Compound  Symmetry  Functional  Vibrational free energy (50 K) [meV/atom]  Vibrational free energy (100 K) [meV/atom]  Vibrational free energy (200 K) [meV/atom]  Vibrational free energy (298 K) [meV/atom]  Vibrational free energy (600 K) [meV/atom]  Vibrational free energy (1000 K) [meV/atom]
Sr2GeO4  Ama2  r²SCAN  58  55  41  19  -85  -280
Na2Er2B2TeO10  P21/c  r²SCAN  82  81  72  56  -25  -185
NdTe  Fm-3m  r2SCAN+rVV10  17  8  -23  -66  -242  -536
Nb2(PO4)3  C2/c  r²SCAN  90  88  80  66  -8  -159